| Crystal | Symmetry | Method | Result |
|---|---|---|---|
| Na$_6$InCl$_8$ | Fm-3m, cubic | r2SCAN | volume of the unit cell (60 atoms) 1434 Å³; volume per atom 23.90 Å³ |
| Cs$_2$SI$_4$ | I4/mmm, tetragonal | SCAN+rVV10 | unit cell volume (Z = 2) 694.3 Å³ |
| Sn2As2Te5 | Cm | HSE06 | unit cell volume 569.5 Å³; number of formula units Z 2; volume per atom 31.64 Å³ |
| MgNi$_3$S$_4$ | P-43m, cubic | BEEF-vdW | cell volume V 144.3 Å³; number of formula units Z 1 |
| PtAuAg$_{10}$ | Cm, monoclinic | PET-MAD-S 1.6 (machine-learned potential) | unit-cell volume (24 atoms) 414.4 Å³ |
| Ca7Cu8NiO16 | Pmm2 | r2SCAN+U | volume of the unit cell 371.5 Å³; number of formula units Z 1 |
| Al4AsSb3 | P-4m2 | PBEsol | unit-cell volume 221.1 Å³; number of atoms in the cell 8; volume per atom 27.64 Å³ |
| CaAg4O3 | R-3m | r2SCAN | unit cell volume (hexagonal axes, Z = 3) 343.4 Å³ |